Computed values

tetragonal ZnCdTe2 (P-4m2) by hybrid DFT (HSE06) => theoretical band gap 1.9 eV